Formula & Space group & System & Method & Remark & Result \\
\hline
SmAuSn & P63mc & - & DFT (r2SCAN) & - & S$_{vib}$(50 K) 23.7 J/(mol K); S$_{vib}$(100 K) 59.4 J/(mol K); S$_{vib}$(200 K) 106.2 J/(mol K); S$_{vib}$(298 K) 135.0 J/(mol K); S$_{vib}$(600 K) 186.6 J/(mol K); S$_{vib}$(1000 K) 224.7 J/(mol K) \\
GeIrTe4 & C2/m & - & r2SCAN+rVV10 & - & distance to the convex hull 50 meV/atom; E$_{coh}$ 3.80 eV/atom; D(E$_F$) 0.45 per eV per atom; band-structure Sommerfeld coefficient γ$_{band}$ 6.36 mJ/(mol K²); crystallographic density D$_x$ 8.31 g cm⁻³; formation enthalpy with spin-orbit coupling -0.185 eV/atom \\
ZrNi amorphous alloy (atomic ratio Zr:Ni = 62:38) & - & - & DFT (r2SCAN) & a learned potential made the glass & total DOS at the Fermi level 0.93 per eV per atom; band-structure Sommerfeld coefficient γ$_{band}$ 2.6 ×10⁻⁴ k_B/K per atom \\
orthorhombic Ga$_2$TaSbO$_8$ & Cmmm, no. 65 & - & DFT (r2SCAN) & - & heat capacity C$_v$ at 50 K 26 J/(mol K); heat capacity C$_v$ at 100 K 80 J/(mol K); heat capacity C$_v$ at 200 K 169 J/(mol K); heat capacity C$_v$ at 298 K 220 J/(mol K); heat capacity C$_v$ at 600 K 274 J/(mol K); heat capacity C$_v$ at 1000 K 289 J/(mol K) \\
monoclinic BaCu$_2$RhF$_8$ & C2/m, no. 12 & - & r2SCAN+U & - & distance to the convex hull 166 meV/atom; D(E$_F$) 0.51 per eV per atom; band-structure Sommerfeld coefficient γ$_{band}$ 14.5 mJ/(mol K²); crystallographic density D$_x$ 5.01 g cm⁻³ \\
cubic VAl$_3$ & Pm$\bar{3}$m, no. 221 & P = 12 GPa & PBEsol+DMFT & - & electronic specific heat coefficient C$_{el}$/T 10.780 mJ/(mol K²) \\
orthorhombic GaAl$_2$As$_3$ & Immm, no. 71 & - & DFT (r2SCAN) & - & wavenumber of the lowest-lying optical phonon at the Brillouin zone centre (negative if imaginary) 62.62 cm^-1; average linear thermal expansion coefficient at 300 K 20.57 ppm/K; mean Gruneisen parameter ⟨γ⟩ (300 K) 2.462; molar heat capacity at constant pressure and 300 K 151.32 J/(mol K); S_298.15 225.54 J/(mol K) \\
monoclinic NdCrOSe$_2$ & C2/m, no. 12 & - & DFT (r2SCAN) & - & S$_{vib}$(50 K) 12.0 J/(mol K); S$_{vib}$(100 K) 45.0 J/(mol K); S$_{vib}$(200 K) 104.0 J/(mol K); S$_{vib}$(298 K) 146.5 J/(mol K); S$_{vib}$(600 K) 228.5 J/(mol K); S$_{vib}$(1000 K) 291.5 J/(mol K) \\